Simulation summary

According to r²SCAN+rVV10, a film of rhombohedral MoS2 (0001) on ZnSiAs2 (101) has a work of separation of 0.219 J/m², a shortest distance across of 2.98 Å and an interface dipole of 0.0717 eV.
According to r²SCAN+rVV10, SrMg2Bi2 (P-3m1) (at 300 K) has a lattice thermal conductivity of 5.7 W/(m K), an isotopically pure lattice thermal conductivity of 5.7 W/(m K), a lattice thermal conductivity in 100 nm grains of 3.6 W/(m K), a lattice thermal diffusivity of 4.5 mm²/s, an isochoric heat capacity of 1.26 MJ/(m³ K) and a heat capacity weighted anharmonic linewidth percent of frequency of 0.89.